DFT results

When CoYSi (P4/nmm, No. 129) is calculated with PET-OMat-S (machine-learned potential), the cell volume (Z = 2) is 104.4 Å³.
We ran DFT (r2SCAN) on NbAlCaSrO6 (F-43m, No. 216) and found that its cell volume (40 atoms) is 461.7 Å³.
When SrLa2Ag6 (P6/mmm) is calculated with PET-OMAD-S (machine-learned potential) (remark: doubtful: it relaxed to a cell whose proportions differ from the given one's by over 8%), the cell volume (9 atoms) is 214.0 Å³ and the volume per atom is 23.77 Å³.
We ran hybrid DFT (HSE06) on tantalum phosphide (TaP) (Cmcm, No. 63) and found that its cell volume is 120.6 Å³ and its number of atoms in the cell is 8.
We ran LAK on face-centered cubic gold and found that its cell volume is 77.04 Å³, its number of atoms in the cell is 4 and its volume per atom is 19.26 Å³.
When Ni2Y2O7 (Fd-3m, No. 227) is calculated with PET-OMAD-S (machine-learned potential), the cell volume (Z = 8) is 933.5 Å³.
We ran r2SCAN+rVV10 on Sc2SiSe (Cmcm) and found that its cell volume (16 atoms) is 304.2 Å³.
We ran SevenNet-l3i5 (machine-learned potential) on TaPb2ScS6 (Fm-3m, No. 225) and found that its cell volume (Z = 4) is 949.1 Å³ and its volume per atom is 23.73 Å³.
When Ta4CoNi3Si4 (Pmm2) is calculated with HISS, the cell volume is 176.6 Å³ and the number of atoms in the cell is 12.
We ran hybrid DFT (HSE06) on CuRhTa2 (P4/mmm, No. 123) and found that its cell volume is 61.19 Å³ and its number of formula units Z is 1.
We ran DFT-PBE on TaZrSi4 (F222, No. 22) and found that its cell volume is 373.7 Å³ and its number of atoms in the cell is 24.
When In2AlN3 (P3m1) is calculated with vdW-DF-cx, the cell volume (6 atoms) is 84.53 Å³.
We ran r2SCAN+U on chrysoberyl-type beryllium chromite and found that its cell volume is 253.7 Å³ and its number of formula units Z is 4.
When La2MnCoSi2 (P-4m2) is calculated with PET-OMat-S (machine-learned potential), the cell volume is 123.1 Å³ and the number of atoms in the cell is 6.
When Na2Ti6O13 (C2/m) is calculated with DFT-PBE, the cell volume (Z = 2) is 525.0 Å³.
We ran rVV10 on C13H16Ru (P2_12_12_1, No. 19) and found that its cell volume is 1014 Å³ and its number of atoms in the cell is 120.
We ran DFT (r2SCAN) on Al4Mo3B2 (C2, No. 5) and found that its cell volume is 729.5 Å³, its number of atoms in the cell is 54 and its volume per atom is 13.51 Å³.
We ran DFT (r2SCAN) on BeZnCd2Se4 (I-4, No. 82) and found that its cell volume is 381.4 Å³ and its number of atoms in the cell is 16.
When Th2N2Se (P-3m1) is calculated with SevenNet-0 (machine-learned potential), the cell volume (Z = 1) is 102.2 Å³ and the volume per atom is 20.45 Å³.
We ran DFT (r2SCAN) on NiCoSi4 (P4/mmm, No. 123) and found that its cell volume is 75.86 Å³ and its number of formula units Z is 1.
We ran DFT-PBEsol on Sn7HfB4N4 (Cm, No. 8) and found that its cell volume (32 atoms) is 517.6 Å³ and its volume per atom is 16.18 Å³.
When Cu3CsS2 (P-3m1, No. 164) is calculated with vdW-DF3-opt2, the cell volume is 155.1 Å³ and the number of atoms in the cell is 6.
When ordered TaAs1.25P0.75 (P1, No. 1) is calculated with DFT (r2SCAN), the cell volume (12 atoms) is 206.7 Å³.
When GaIn3SbAs3 (Pmm2, No. 25) is calculated with DFT (LDA), the cell volume is 223.8 Å³ and the number of formula units Z is 1.
We ran r2SCAN+U on Cs3Cr2Br2Cl7 (Cm) and found that its cell volume is 853.4 Å³ and its number of atoms in the cell is 28.
When AlInSc2N4 (Cmmm, No. 65) is calculated with AM05, the cell volume is 173.5 Å³ and the number of formula units Z is 2.
We ran SevenNet-0 (machine-learned potential) on CuNiPtTa (I-4m2, No. 119) and found that its cell volume is 111.6 Å³ and its number of atoms in the cell is 8.
When ScBN2 (P-62m, No. 189) is calculated with rev-vdW-DF2, the cell volume is 128.3 Å³ and the number of formula units Z is 3.
We ran r2SCAN+rVV10 on SnCs2Cl4 (Fmm2, No. 42) and found that its cell volume is 1040 Å³ and its number of formula units Z is 4.
We ran DFT (r2SCAN) on Fr2RbYF6 (Fm-3m) and found that its cell volume is 914.8 Å³ and its number of formula units Z is 4.
When Hg3S2Se (P3m1, No. 156) is calculated with DFT (r2SCAN), the cell volume is 326.3 Å³, the number of atoms in the cell is 12 and the volume per atom is 27.19 Å³.
We ran r2SCAN+rVV10 on Cd2ZrF8·6H2O (C2/c, No. 15) and found that its cell volume (Z = 4) is 1088 Å³.